We ran r2SCAN, from the optical spectrum on platinum manganese silicide (Pt₂MnSi) in Cmcm, No. 63 and found that its ωp,intra is 4.74 eV.
We ran r2SCAN+rVV10, from the optical spectrum on CuAsTe in Pnma, No. 62 and found that its ωp,intra is 1.85 eV.